Computed values

Within DFT (r2SCAN), IrRhTi₂ (Cmcm) is found to have an E_hull of 0.0 meV atom⁻¹, an energy of cohesion of 6.38 eV/atom, an electronic density of states at the Fermi level N(E_F) of 0.42 per eV per atom, a bare Sommerfeld coefficient of 3.92 mJ/(mol K²), a crystal density of 10.64 g/cc and a formation energy per atom including spin-orbit coupling of -0.891 eV/atom.

CaO₆PtRh (P3̄1c) was studied in DFT (r2SCAN), where its E_hull equals 80 meV atom⁻¹, its energy of cohesion equals 4.60 eV/atom, its electronic density of states at the Fermi level N(E_F) equals 0.12 per eV per atom, its bare Sommerfeld coefficient equals 2.61 mJ/(mol K²), its crystal density equals 6.27 g/cc and its formation energy per atom including spin-orbit coupling equals -1.254 eV/atom.

Ga₂Se₆Zn₃ (R3) was studied in DFT (r2SCAN), where its entropy of lattice vibrations at 50 K equals 53 J/(mol K), its entropy of lattice vibrations at 100 K equals 147 J/(mol K), its entropy of lattice vibrations at 200 K equals 297 J/(mol K), its entropy of lattice vibrations at 298 K equals 397 J/(mol K), its entropy of lattice vibrations at 600 K equals 584 J/(mol K) and its entropy of lattice vibrations at 1000 K equals 723 J/(mol K).

Ba₂InPd₆Sb (R3̄m) was studied in DFT (r2SCAN), where its E_hull equals 80 meV atom⁻¹, its energy of cohesion equals 3.99 eV/atom, its electronic density of states at the Fermi level N(E_F) equals 0.22 per eV per atom, its bare Sommerfeld coefficient equals 5.1 mJ/(mol K²), its crystal density equals 7.73 g/cc and its formation energy per atom including spin-orbit coupling equals -0.620 eV/atom.

BiPd₅Si (P4/mmm) was studied in DFT (r2SCAN), where its E_hull equals 3 meV atom⁻¹, its energy of cohesion equals 4.38 eV/atom, its electronic density of states at the Fermi level N(E_F) equals 0.38 per eV per atom, its bare Sommerfeld coefficient equals 6.16 mJ/(mol K²), its crystal density equals 11.14 g/cc and its formation energy per atom including spin-orbit coupling equals -0.426 eV/atom.

Within DFT (r2SCAN), Mg4In2Ga (Immm) is found to have an E_hull of 81 meV atom⁻¹, an energy of cohesion of 2.13 eV/atom, an electronic density of states at the Fermi level N(E_F) of 0.27 per eV per atom, a bare Sommerfeld coefficient of 4.41 mJ/(mol K²) and a crystal density of 4.20 g/cc.

MoSb2 (Cmc21) was studied in DFT (r2SCAN), where its E_hull equals 77 meV atom⁻¹, its energy of cohesion equals 3.50 eV/atom, its electronic density of states at the Fermi level N(E_F) equals 0.14 per eV per atom, its bare Sommerfeld coefficient equals 0.99 mJ/(mol K²), its crystal density equals 8.61 g/cc and its formation energy per atom including spin-orbit coupling equals 0.081 eV/atom.

Within PBEsol+DMFT, Ni₅Pd (P6̄2m) is found to have a Sommerfeld coefficient of 164.10 mJ/(mol K²).

CeGe₂Pt (Immm) was studied in DFT (r2SCAN), where its E_hull equals 0.0 meV atom⁻¹, its energy of cohesion equals 5.31 eV/atom, its electronic density of states at the Fermi level N(E_F) equals 0.54 per eV per atom, its bare Sommerfeld coefficient equals 5.12 mJ/(mol K²), its crystal density equals 9.82 g/cc and its formation energy per atom including spin-orbit coupling equals -0.950 eV/atom.

Within r2SCAN+rVV10, RbNaMnS3 (P-1) is found to have an E_hull of 74 meV atom⁻¹, an energy of cohesion of 3.52 eV/atom, an electronic density of states at the Fermi level N(E_F) of 0.16 per eV per atom, a bare Sommerfeld coefficient of 2.28 mJ/(mol K²) and a crystal density of 3.07 g/cc.

Within r2SCAN+rVV10, Sn₀.₁₅Ge₀.₅Sb₀.₀₅Te₀.₃ glass (remark: a learned potential made the glass) is found to have a phonon entropy S_ph (T = 300 K) of 5.17 k_B per atom and a ZPE of 23.5 meV atom⁻¹.

PdRhZr (Cmmm) was studied in DFT (r2SCAN), where its E_hull equals 27 meV atom⁻¹, its energy of cohesion equals 5.91 eV/atom, its electronic density of states at the Fermi level N(E_F) equals 0.26 per eV per atom, its bare Sommerfeld coefficient equals 1.86 mJ/(mol K²) and its crystal density equals 10.19 g/cc.